ordered Cd₀.₅Zn₀.₅Te (space group Cm), Cd_Zn center, site 2a at 0.75 0 0.42, in the growth that favours it most by r2SCAN+rVV10 with HSE06 band edges => formation energy with Fermi level at valence band top (charge +2) 0.78 eV, formation energy with Fermi level at valence band top (charge +1) 0.27 eV, formation energy with Fermi level at valence band top (charge 0) -0.04 eV, formation energy with Fermi level at valence band top (charge -1) 2.72 eV
triclinic CaSi₂O₅, F_O center, site 2i at 0.07 0.2 0.39, in the growth that favours it most by r2SCAN with HSE06 band edges => formation energy with Fermi level at valence band top (charge +1) -3.06 eV, formation energy with Fermi level at valence band top (charge -1) 7.44 eV
Ti₃GeO₈ (space group C222), Al_Ti center, site 4k at 0.25 0.25 0.75, in the growth that favours it most by r2SCAN with HSE06 band edges => formation energy with Fermi level at valence band top (charge -1) 2.64 eV
Si₂(CN₂)N₂ (space group Aea2), Si_N center, site 8b at 0.03 0.09 0.06, in equilibrium with the phases into which the crystal would decompose by r2SCAN with HSE06 band edges (remark: further charges may be stable) => formation energy with Fermi level at valence band top (charge +3) 2.67 eV, formation energy with Fermi level at valence band top (charge +2) 3.98 eV, formation energy with Fermi level at valence band top (charge +1) 4.96 eV, formation energy with Fermi level at valence band top (charge 0) 7.36 eV, formation energy with Fermi level at valence band top (charge -1) 11.24 eV
chalcopyrite copper aluminium ditelluride, Al_Te center, in the growth that favours it most by r2SCAN+rVV10 with HSE06 band edges (remark: further charges may be stable) => formation energy with Fermi level at valence band top (charge 0) 3.51 eV, formation energy with Fermi level at valence band top (charge -1) 4.73 eV, formation energy with Fermi level at valence band top (charge -2) 6.42 eV, formation energy with Fermi level at valence band top (charge -3) 8.79 eV
Be₂SnGeP₄ (space group I-4), Al_Be center, site 2c at 0 0.5 0.25, in the growth that favours it most by r2SCAN with HSE06 band edges (remark: further charges may be stable) => formation energy with Fermi level at valence band top (charge +1) -0.52 eV, formation energy with Fermi level at valence band top (charge 0) 1.07 eV